Calculated properties

DFT (r2SCAN) gives VCo₄Ni₂ (P1, #1) an energy above hull (E_hull) of 83 meV/atom, a cohesive energy (E_coh) of 4.71 eV per atom, a DOS at the Fermi level of 0.84 per eV per atom, an unrenormalized Sommerfeld coefficient γ0 of 13.93 mJ/(mol K²) and a mass per unit volume of 8.79 g/cm^3.
DFT (r2SCAN) predicts that CaSnS₃ (R3̄, #148) has a vibrational entropy at 50 K of 14.0 J/(mol K), a vibrational entropy at 100 K of 46.5 J/(mol K), a vibrational entropy at 200 K of 107.0 J/(mol K), a vibrational entropy at 298 K of 151.0 J/(mol K), a vibrational entropy at 600 K of 234.0 J/(mol K) and a vibrational entropy at 1000 K of 297.0 J/(mol K).
DFT (r2SCAN) gives Mn₆Ga₂C (P4/mmm, #123) an energy above hull (E_hull) of 1 meV/atom, a cohesive energy (E_coh) of 3.79 eV per atom, a DOS at the Fermi level of 0.50 per eV per atom, an unrenormalized Sommerfeld coefficient γ0 of 10.62 mJ/(mol K²) and a mass per unit volume of 6.69 g/cm^3.
DFT (r2SCAN) predicts that Sr₂Ir₅B₄ (Fmmm, #69) has an energy above hull (E_hull) of 13 meV/atom, a cohesive energy (E_coh) of 6.46 eV per atom, a DOS at the Fermi level of 0.37 per eV per atom, an unrenormalized Sommerfeld coefficient γ0 of 9.7 mJ/(mol K²), a mass per unit volume of 12.34 g/cm^3 and an energy of formation including the spin-orbit interaction of -0.630 eV per atom.
r²SCAN+rVV10 gives amorphous As12Se88 (remark: a learned potential made the glass) a S_vib(300 K) of 5.33 k_B per atom and a zero-point energy of 24.5 meV/atom.
r²SCAN+rVV10 gives beta-indium iodate (In(IO3)3) a Cv(50 K) of 60 J/(mol K), a Cv(100 K) of 126 J/(mol K), a Cv(200 K) of 205 J/(mol K), a Cv(298 K) of 248 J/(mol K), a Cv(600 K) of 299 J/(mol K) and a Cv(1000 K) of 315 J/(mol K).
r²SCAN+rVV10 predicts that Sr₂Pd₄SnBi₃ (P4̄m2, #115) has an energy above hull (E_hull) of 39 meV/atom, a cohesive energy (E_coh) of 3.93 eV per atom, a DOS at the Fermi level of 0.49 per eV per atom, an unrenormalized Sommerfeld coefficient γ0 of 11.7 mJ/(mol K²), a mass per unit volume of 9.12 g/cm^3 and an energy of formation including the spin-orbit interaction of -0.617 eV per atom.
DFT (r2SCAN) predicts that Ti2PdPt5 (Pbam) has an energy above hull (E_hull) of 4 meV/atom, a cohesive energy (E_coh) of 6.12 eV per atom, a DOS at the Fermi level of 0.21 per eV per atom, an unrenormalized Sommerfeld coefficient γ0 of 3.92 mJ/(mol K²), a mass per unit volume of 16.28 g/cm^3 and an energy of formation including the spin-orbit interaction of -0.869 eV per atom.
PBEsol+DMFT predicts that B19 VPt (Pmma, #51) (ε_[001] = +1.5%, uniaxial) has a Sommerfeld constant of 6.632 mJ/(mol K²).
r²SCAN+rVV10 gives melt-quenched amorphous In₀.₅₁Zn₀.₂₂Sn₀.₁₈Hf₀.₀₉Ox (remark: a learned potential made the glass) a S_vib(300 K) of 2.66 k_B per atom and a zero-point energy of 61.7 meV/atom.
DFT (r2SCAN) predicts that LaAg₂ (Cmcm, #63) has an energy above hull (E_hull) of 66 meV/atom, a cohesive energy (E_coh) of 3.46 eV per atom, a DOS at the Fermi level of 0.56 per eV per atom, an unrenormalized Sommerfeld coefficient γ0 of 3.93 mJ/(mol K²) and a mass per unit volume of 8.43 g/cm^3.
r²SCAN, harmonic, at constant volume gives Nb₄AlC₂ (P6₃/mmc, #194) a CV(298 K) from r2SCAN harmonic phonons of 138.6 J/(mol K).
PBEsol+DMFT gives La₂Ni₂GaAs (P6̄m2, #187) a Sommerfeld constant of 13.116 mJ/(mol K²).
r²SCAN, harmonic, at constant volume gives Hf₃GeO₈ (I4̄2m, #121) a CV(298 K) from r2SCAN harmonic phonons of 220 J/(mol K).
DFT (r2SCAN) gives LuP3O9 (Cc) a Cv(50 K) of 40 J/(mol K), a Cv(100 K) of 90 J/(mol K), a Cv(200 K) of 160 J/(mol K), a Cv(298 K) of 204 J/(mol K), a Cv(600 K) of 273 J/(mol K) and a Cv(1000 K) of 303 J/(mol K).
DFT (r2SCAN) gives Hf₅C₄O (C2/m, #12) an energy above hull (E_hull) of 15 meV/atom, a cohesive energy (E_coh) of 7.98 eV per atom, a DOS at the Fermi level of 0.22 per eV per atom, an unrenormalized Sommerfeld coefficient γ0 of 5.1 mJ/(mol K²), a mass per unit volume of 12.83 g/cm^3 and an energy of formation including the spin-orbit interaction of -1.464 eV per atom.
r²SCAN+rVV10 predicts that melt-quenched amorphous In₀.₆₇Ga₀.₁₄Zn₀.₁₁Al₀.₀₈Ox (remark: a learned potential made the glass) has a S_vib(300 K) of 2.60 k_B per atom and a zero-point energy of 63.4 meV/atom.
DFT (r2SCAN) gives CrNi₁₂Ge₃ (P4/mmm, #123) an energy above hull (E_hull) of 14 meV/atom, a cohesive energy (E_coh) of 4.60 eV per atom, a DOS at the Fermi level of 0.59 per eV per atom, an unrenormalized Sommerfeld coefficient γ0 of 22.4 mJ/(mol K²) and a mass per unit volume of 9.20 g/cm^3.
PBEsol+DMFT gives Ba₂Ni₃Sb₂O₂ (I4/mmm, #139) a Sommerfeld constant of 24.273 mJ/(mol K²).
PBEsol+DMFT predicts that Ni₂VSi₃ (P4̄m2, #115) has a Sommerfeld constant of 14.460 mJ/(mol K²).
DFT (r2SCAN) predicts that Au₄Zn₃ (Im3̄m, #229) has an energy above hull (E_hull) of 36 meV/atom, a cohesive energy (E_coh) of 2.76 eV per atom, a DOS at the Fermi level of 0.29 per eV per atom, an unrenormalized Sommerfeld coefficient γ0 of 4.76 mJ/(mol K²), a mass per unit volume of 13.77 g/cm^3 and an energy of formation including the spin-orbit interaction of -0.172 eV per atom.
DFT (r2SCAN) predicts that ordered ScIn₀.₇₅Al₀.₂₅ (P4/mmm, #123) has an energy above hull (E_hull) of 6 meV/atom, a cohesive energy (E_coh) of 3.89 eV per atom, a DOS at the Fermi level of 0.54 per eV per atom, an unrenormalized Sommerfeld coefficient γ0 of 2.54 mJ/(mol K²) and a mass per unit volume of 5.32 g/cm^3.
PBEsol+DMFT gives Hf₂AgNi (Amm2, #38) a Sommerfeld constant of 12.644 mJ/(mol K²).
DFT (r2SCAN) gives Ho5Ni2In4 (Pbam) an energy above hull (E_hull) of 1 meV/atom, a DOS at the Fermi level of 0.60 per eV per atom, an unrenormalized Sommerfeld coefficient γ0 of 15.6 mJ/(mol K²) and a mass per unit volume of 9.30 g/cm^3.